Calculated properties

r²SCAN run on Zn3P2S8 (space group P-4n2) (remark: signs depend on the cell's orientation) finished: r13 (ionic) = -0.90 pm/V, r51 (ionic) = -0.93 pm/V
r2SCAN and r2SCAN+rVV10 run on SrMg2BiSb (space group P3m1) (remark: signs depend on the cell's orientation) finished: r33 (ionic) = 0.07 pm/V, r13 (ionic) = -0.37 pm/V, r22 (ionic) = -0.03 pm/V, r51 (ionic) = -0.05 pm/V
r²SCAN run on NaP (space group P212121) (remark: signs depend on the cell's orientation) finished: r41 (ionic) = 0.76 pm/V, r63 (ionic) = 0.27 pm/V, r52 (ionic) = -0.04 pm/V
r²SCAN run on monoclinic Ag₂Nb₄O₁₁ (space group Cc) (remark: signs depend on the cell's orientation) finished: r33 (ionic) = 72.3 pm/V, r42 (ionic) = 30.0 pm/V, r31 (ionic) = -17.2 pm/V, r62 (ionic) = 8.40 pm/V, r11 (ionic) = 7.75 pm/V, r23 (ionic) = 5.28 pm/V
r²SCAN run on langasite-type Ba₃Ga₃NbSi₂O₁₄ (remark: signs depend on the cell's orientation) finished: r11 (ionic) = 0.64 pm/V, r41 (ionic) = 0.22 pm/V
r²SCAN run on tetragonal CaAgScF₆ (space group P4₂nm) (remark: signs depend on the cell's orientation) finished: r33 (ionic) = 0.30 pm/V, r51 (ionic) = -0.45 pm/V, r13 (ionic) = -0.35 pm/V
r²SCAN run on tetragonal AgSiBO₄ (space group I4̄) (remark: signs depend on the cell's orientation) finished: r51 (ionic) = 0.52 pm/V, r13 (ionic) = 0.37 pm/V, r63 (ionic) = -0.08 pm/V, r41 (ionic) = -0.09 pm/V
r²SCAN run on trigonal AlSiP (space group P3m1) (remark: signs depend on the cell's orientation) finished: r33 (ionic) = -0.79 pm/V, r13 (ionic) = 0.10 pm/V, r51 (ionic) = 0.16 pm/V, r22 (ionic) = 0.25 pm/V